DFT results

Pb6Au3Gd in #63 | PBE+U (remark: another spin order may be lower) | magnetic moment per formula unit: 7.69 μB
ZrCuLaN2 in #11 | r²SCAN | magnetic moment per formula unit: 0.00 μB
KBF4 in #141 | r2SCAN+rVV10 | magnetic moment per formula unit: 0.00 μB
Mg4Al in Immm | r2SCAN+rVV10 | magnetic moment per formula unit: 0.00 μB
Sc3MgIn in Cmcm | r²SCAN (remark: the magnetic order is undecided) | magnetic moment per formula unit: 0.78 μB
TiZrTe3 in #11 | r2SCAN+rVV10 | magnetic moment per formula unit: 0.00 μB
CdZn4Te4S in Imm2 | r²SCAN | magnetic moment per formula unit: 0.00 μB
ZrNi2O5 in #2 | r2SCAN+U | magnetic moment per formula unit: 0.00 μB
HoCa8Sr23O32 in #123 | r2SCAN0 (remark: 4f moments left out) | magnetic moment per formula unit: 0.00 μB
Ba6Ca6MgC13O39 in #146 | r²SCAN | magnetic moment per formula unit: 0.00 μB
VNiF6 in #148 | r2SCAN+rVV10 | magnetic moment per formula unit: 0.00 μB
Hf3ScCsN5 in #12 | r2SCAN+rVV10 | magnetic moment per formula unit: 0.00 μB
NaBiCu2O4 in Imm2 | r²SCAN | magnetic moment per formula unit: 0.00 μB
orthorhombic In2Ba2O5 | r²SCAN | magnetic moment per formula unit: 0.00 μB
LiCo2Ge in Fm-3m | r²SCAN | magnetic moment per formula unit: 0.00 μB
Fe3MnZr2 in #166 | r²SCAN | magnetic moment per formula unit: 7.10 μB